Formula & Symmetry & Case & Theory & Result \\
\hline
Pt3Sn(111) on Ta-ended TaN(10−11) (tungsten carbide structure) & - & - & r²SCAN+rVV10 & interfacial distance 2.29 angstrom \\
Cu$_{2}$Te$_{2}$S & C2/m & biaxially strained by +1.5% in the (001) plane & r2SCAN & frequency of the lowest Γ-point optical mode (negative values denote imaginary frequencies) 42.66 cm^-1 \\